A nanosheet of orthorhombic silicon diphosphide [Pnma, no. 62] (2 ML) was studied in HISS (remark: doubtful), where its CBM effective mass equals 0.47 m0.
Holes in the valence band of Ag$_3$TaTe$_4$ [P$\bar{4}$3m, no. 215] was studied in r²SCAN + spin-orbit coupling, where its Seebeck coefficient at 900 K and a carrier concentration of 1e+18 cm⁻³ equals 649 μV K⁻¹, its Seebeck coefficient at 900 K and a carrier concentration of 1e+19 cm⁻³ equals 454 μV K⁻¹, its Seebeck coefficient at 900 K and a carrier concentration of 1e+20 cm⁻³ equals 264 μV K⁻¹ and its Seebeck coefficient at 900 K and a carrier concentration of 1e+21 cm⁻³ equals 105 μV K⁻¹.
Zr$_3$TaCo$_8$ [R3m, no. 160] was studied in r2SCAN, where its orbital-resolved DOS at E$_F$ for Zr 4d (eV⁻¹ per Zr atom) equals 0.78, its orbital-resolved DOS at E$_F$ for Ta 5d (eV⁻¹ per Ta atom) equals 1.59 and its orbital-resolved DOS at E$_F$ for Co 3d (eV⁻¹ per Co atom) equals 0.48.
Within r2SCAN, Sc3CoAl5 [Amm2] is found to have a zz component of the Co electric-field-gradient tensor in its principal axis system of 2.32 ×10²¹ V/m², an asymmetry parameter of the electric field gradient at Co of 0.60, an abs(C$_Q$) for Co of 23.5 MHz and a highest Co NQR frequency of 4.85 MHz.
The (01-15) surface of Na2Mg3Br8 [R-3m] was studied in r2SCAN, where its surface formation energy equals 0.22 J m⁻².
Ba$_4$Nb$_3$F$_{20}$ [Cc, no. 9] was studied in HSE06, where its calculated direct band gap equals 1.96 eV.
Within r²SCAN+U, RbSrMoF₆ [Imma, No. 74] is found to have a calculated direct band gap of 3.77 eV.
Within r2SCAN, ThAg$_2$P$_2$ [P$\bar{3}$m1, no. 164] is found to have a Th phonon band center of 97 cm-1, an Ag phonon band center of 82 cm-1 and a P phonon band center of 255 cm-1.
Bi vacancy in BiScTe3 [R3m] (in the growth that favours it most) was studied in r²SCAN+rVV10 with HSE06 band edges, where its formation energy at the VBM for charge state +1 equals 1.48 eV, its formation energy at the VBM for charge state 0 equals 1.12 eV, its formation energy at the VBM for charge state -1 equals 1.13 eV, its formation energy at the VBM for charge state -2 equals 1.16 eV and its formation energy at the VBM for charge state -3 equals 1.23 eV.
Within r2SCAN, Sc$_2$CoGa$_2$ [C2/m, no. 12] is found to have a logarithmic volume derivative of the magnetic moment of 6.20 and a K of 91.7 GPa.
Within r2SCAN, KCaI$_2$Br [P1, no. 1] (+3% biaxial strain in (001), no Poisson relaxation) is found to have a wavenumber of the lowest-lying optical phonon at the Brillouin zone centre (negative if imaginary) of 31.76 cm-1, an average high-frequency dielectric constant of 2.794 and a n$_∞$ (orientational average) of 1.672.
Within r²SCAN+rVV10, Na$_2$PuGeTe$_4$ [P2/m, no. 10] is found to have a distance between the nearest germanium and tellurium atoms of 3.00 angstrom, a distance between the nearest plutonium and tellurium atoms of 3.03 angstrom and a distance between the nearest sodium and tellurium atoms of 3.20 angstrom.
Within r2SCAN, Sc$_2$V$_2$C$_3$ [C2/m, no. 12] is found to have an orbital-resolved DOS at E$_F$ for Sc 3d (eV⁻¹ per Sc atom) of 0.53, an orbital-resolved DOS at E$_F$ for V 3d (eV⁻¹ per V atom) of 1.02 and an orbital-resolved DOS at E$_F$ for C 2p (eV⁻¹ per C atom) of 0.10.
Within r2SCAN, TiNb11 [Immm] is found to have a length of lattice vector a of 4.651 angstrom, a b of 9.358 angstrom, a cell parameter along the c axis of 9.873 angstrom, a crystallographic density D$_x$ of 8.269 g/cc, a mean nearest-neighbour distance of 2.832 angstrom and a minimum first-shell coordination distance d$_{min}$ of Ti of 2.862 angstrom.
Within r2SCAN, LaMg$_2$Au$_2$Sn$_2$ [R$\bar{3}$m, no. 166] is found to have an imaginary dielectric function ε$_2$ (interband only) at 0.5 eV of 16, an imaginary dielectric function ε$_2$ (interband only) at 0.75 eV of 13, an imaginary dielectric function ε$_2$ (interband only) at 1 eV of 11, an imaginary dielectric function ε$_2$ (interband only) at 1.25 eV of 14, an imaginary dielectric function ε$_2$ (interband only) at 1.5 eV of 18 and an imaginary dielectric function ε$_2$ (interband only) at 2 eV of 22.
Within r2SCAN, Al$_{10}$Si$_2$O$_{19}$ [Pm, no. 6] is found to have a ν of the strongest IR band of 480 cm-1, a band strength A of the most intense IR absorption of 1120 km/mol, a total IR intensity of 22311 km/mol and an ω$_{LO}$,max of 1110 cm-1.
Within r2SCAN, Ti$_4$PN$_2$S [P$\bar{6}$m2, no. 187] is found to have an average Bader charge of Ti of 1.62 e, an average Bader charge of P of -1.37 e, an average Bader charge of N of -1.88 e and an average Bader charge of S of -1.33 e.
Within r²SCAN+rVV10, an isolated Mn impurity in ordered InSb$_{0.25}$As$_{0.75}$ [P$\bar{4}$3m, no. 215] (remark: it replaces In; with a chemical potential of -0.4 eV for the replaced atom) is found to have an enthalpy of solution from the pure element of 0.27 eV.
Within r2SCAN, TlGaCl$_3$F$_3$ [P1, no. 1] (remark: doubtful) is found to have a hole effective mass m$_h$* harmonically averaged over directions of 1.867 m0.
Within r2SCAN, SrRhGe$_2$Si [I4mm, no. 107] is found to have a R at λ = 450 nm of 42 %, a R at λ = 550 nm of 52 %, a R at λ = 633 nm of 64 % and a R at λ = 650 nm of 66 %.
C$_{17}$H$_{14}$N$_4$S [P2$_1$, no. 4] was studied in r²SCAN+rVV10, where its heat of formation equals 0.03 eV atom⁻¹.
V$_2$PdSi$_2$ [Immm, no. 71] (in the unit cell of Ti$_2$PdSi$_2$) was studied in PBEsol, where its wavenumber of the lowest-lying optical phonon at the Brillouin zone centre (negative if imaginary) equals 100.9 cm-1.
NaCu$_2$AmF$_8$ [I422, no. 97] was studied in r2SCAN, where its E$_{hull}$ equals 0.0 meV/atom, its energy of cohesion equals 4.29 eV atom⁻¹, its crystallographic density D$_x$ equals 5.89 g/cc and its energy of formation including the spin-orbit interaction equals -2.773 eV atom⁻¹.
MgNiF$_4$ [I4$_1$md, no. 109] was studied in HSE06, where its calculated band gap equals 6.36 eV.